Computed values

We ran rev-vdW-DF2 on ScGaCl6 [C2, #5] and found that its unit cell volume (Z = 2) is 390.0 Å³.
When CoPt2Ge4 [C2/m, #12] is calculated with r2SCAN, the cell volume V is 224.1 Å³ and the number of atoms in the cell is 14.
We ran SevenNet-l3i5 (machine-learned potential) on CsTaF3 [Pm-3m, #221] and found that its unit-cell volume (5 atoms) is 83.36 Å³.
We ran PBE on BaPdS2 [Cmcm] and found that its unit-cell volume (16 atoms) is 419.2 Å³ and its volume per atom is 26.20 Å³.
When Cs2MgSbI [Cc, #9] is calculated with LDA, the conventional cell volume is 870.4 Å³ and the number of atoms in the cell is 20.
We ran LDA on wurtzite CdSe [P63mc] and found that its unit-cell volume (Z = 2) is 108.1 Å³ and its volume per atom is 27.02 Å³.
We ran rVV10 on Bi3ScSe3Te3 [R3m] and found that its unit cell volume (hexagonal axes) is 952.0 Å³ and its number of formula units Z is 3.
We ran r2SCAN+rVV10 on PbTcI6 [C2/m, #12] and found that its volume of the conventional unit cell is 712.2 Å³, its number of atoms in the cell is 16 and its volume per atom is 44.51 Å³.